Computed values

monoclinic LaCuTe2 in P2/m by r2SCAN with spin–orbit coupling => valence-band split-off energy 0.55 eV, valence-band spin splitting Δv 0.00 meV, linear-in-k valence-band spin-splitting parameter 0.00 eV Å, conduction-band spin splitting Δc 0.00 meV, CB spin-splitting coefficient α 0.00 eV Å
YCuSeS in P3m1 by r2SCAN with spin–orbit coupling => valence-band split-off energy 0.10 eV, valence-band spin splitting Δv 0.00 meV, linear-in-k valence-band spin-splitting parameter 0.09 eV Å, conduction-band spin splitting Δc 0.00 meV
trigonal Ba3SeS2 in P-3m1 by r2SCAN with spin–orbit coupling => valence-band split-off energy 0.26 eV, valence-band spin splitting Δv 0.00 meV, linear-in-k valence-band spin-splitting parameter 0.00 eV Å, conduction-band spin splitting Δc 0.00 meV, CB spin-splitting coefficient α 0.00 eV Å
triclinic ZnGa2SeS3 in P1 by r2SCAN with spin–orbit coupling => valence-band split-off energy 0.16 eV, valence-band spin splitting Δv 0.00 meV, linear-in-k valence-band spin-splitting parameter 0.10 eV Å, conduction-band spin splitting Δc 0.00 meV, CB spin-splitting coefficient α 0.10 eV Å